According to r2SCAN shifted to the HSE06 gap with spin–orbit coupling, C6H16Br4N2Pb [P21/c] has a long-wavelength refractive index of 1.84, an electronic dielectric constant of 3.39, a n(589 nm) of 1.94, a Δn (long-wavelength limit) of 0.054, a Δn(589 nm) of 0.096 and a direct optical absorption onset E<sub>onset</sub> at 1 μm⁻¹ of 2.56 eV. According to r2SCAN+rVV10 shifted to the HSE06 gap, Rb3Na2CuP2 [P63/mmc] has a long-wavelength refractive index of 2.42, an electronic dielectric constant of 5.87, a n(589 nm) of 3.07, a Δn (long-wavelength limit) of 0.303, a Δn(589 nm) of 0.669 and a direct optical absorption onset E<sub>onset</sub> at 1 μm⁻¹ of 1.65 eV. At the r2SCAN shifted to the HSE06 gap level, TiNp<sub>2</sub>Tl<sub>3</sub>S<sub>6</sub> [C2/m, No. 12] shows a long-wavelength refractive index of 2.93, an electronic dielectric constant of 8.56, a n(589 nm) of 2.31, a Δn (long-wavelength limit) of 0.500, a Δn(589 nm) of 1.574 and a direct optical absorption onset E<sub>onset</sub> at 1 μm⁻¹ of 1.53 eV. According to HSE06, Ag<sub>2</sub>CaF<sub>12</sub> [P-4m2, No. 115] has a calculated monolayer bandgap E<sub>g</sub> of 3.22 eV.